formula  symmetry  functional  refractive index at long wavelengths  electronic permittivity  refractive index at 589 nm  birefringence at long wavelengths  birefringence at 589 nm  onset of direct absorption at 1 per μm [eV]
cesium yttrium scandium selenide (Cs3Y2ScSe6)  C2/m  r²SCAN+rVV10 shifted to the HSE06 gap  2.31  5.36  2.47  0.074  0.111  3.27